First-principles data

Crystal; Symmetry; Functional; Calculated band gap [eV]
PtCo8; I4/mmm; r2SCAN; 0.00
MgSnBi2; P4/mmm; HSE06; 0.00